DFT results

BaPt₁₂ [I4/mmm] | r2SCAN | unit-cell volume (Z = 2) 450.3 Å³ | volume per atom 17.32 Å³
VRuPdAu [Pmmm] | PBEsol | unit-cell volume (Z = 1) 57.28 Å³ | volume per atom 14.32 Å³
CsGeVO4 [P3m1] | r2SCAN+rVV10 | unit-cell volume (Z = 1) 139.2 Å³
Sc₃Te₂S [Immm] | r2SCAN | unit-cell volume 275.0 Å³ | number of formula units Z 2 | volume per atom 22.92 Å³
SrLa2Hg3 [P4/mmm] | r2SCAN+D3(BJ) | unit-cell volume (Z = 1) 177.6 Å³
rhombohedral SbI₃ [R-3] | LDA | unit-cell volume (hexagonal axes) 934.1 Å³ | number of formula units Z 6
KAlTe2 [C2/c] | PBEsol | unit-cell volume (16 atoms) 566.8 Å³
VPtB₃ [Cmcm] | PBEsol | unit-cell volume 177.4 Å³ | number of atoms in the cell 20 | volume per atom 8.870 Å³
Sn₂GeSTe₂ [P3m1] | PBEsol | unit-cell volume (Z = 1) 161.3 Å³
CrPAs [C2/m] | SevenNet-0 (machine-learned potential) (remark: doubtful: it relaxed to a cell whose proportions differ from the given one's by over 8%) | unit-cell volume 171.7 Å³ | number of formula units Z 4 | volume per atom 14.31 Å³
NaMnPO₄·3H₂O [P3] | r2SCAN+U+rVV10 | unit-cell volume (16 atoms) 133.1 Å³
BaAuGa [P213] | r2SCAN | unit-cell volume (Z = 4) 338.5 Å³
GeSeS [P2₁/c] | HSE06+D3 | unit-cell volume 293.6 Å³ | number of atoms in the cell 12
InGaBP₃ [Cm] | r2SCAN | unit-cell volume 222.7 Å³ | number of formula units Z 2
HfAsN [P4/nmm] | PET-MAD-S 1.6 (machine-learned potential) | unit-cell volume 100.2 Å³ | number of formula units Z 2
Ta₆NiPt₃ [Amm2] | EAM (force field) | unit-cell volume (20 atoms) 334.9 Å³
LaAu₂Zn₂B [P4/mmm] | PBEsol | unit-cell volume (6 atoms) 106.1 Å³ | volume per atom 17.68 Å³
Al6ZrSn [Amm2] | r2SCAN | unit-cell volume 287.8 Å³ | number of atoms in the cell 16
Cs2BiOF5 [I4mm] | LDA | unit-cell volume 369.1 Å³ | number of formula units Z 2 | volume per atom 20.51 Å³
Fe₅Co₄ [I4/mmm] | r2SCAN | unit-cell volume 205.2 Å³ | number of formula units Z 2
PbGe₅ [P2₁] | PBEsol | unit-cell volume (12 atoms) 271.4 Å³
Ti₃VSi₄ [Pmmm] | LDA | unit-cell volume (Z = 1) 107.9 Å³
Bi [Im-3m] | PET-OMat-S (machine-learned potential) | unit-cell volume 65.09 Å³ | number of atoms in the cell 2 | volume per atom 32.54 Å³
Ti₂PdGe₂ [P4/mbm] | HSE06 | unit-cell volume (Z = 2) 155.7 Å³